DFT results

| crystal | symmetry | theory | result |
|---|---|---|---|
| Ca3AsIBr2 | P4/mmm | optB88-vdW | E_f -1.97 eV/atom |
| InTi₄S₈ | F-43m | r²SCAN | average volume per atom 20.3 Å³/atom |